{"compound": "Hf2In3CCl2", "space_group": "P-3m1", "method": "r2SCAN+rVV10", "difference between the highest and the lowest plasma frequency [eV]": 5.72}
{"compound": "rhombohedral dibarium nitride", "space_group": "R3̄m, no. 166", "method": "r2SCAN+D3", "difference between the highest and the lowest plasma frequency [eV]": 1.87}
{"compound": "rhombohedral C₅Nb₂Sc₆", "space_group": "R3̄m, no. 166", "method": "derived from a sum over the Fermi surface (r2SCAN on LDA's structure, without spin-orbit coupling)", "difference between the highest and the lowest plasma frequency [eV]": 3.37}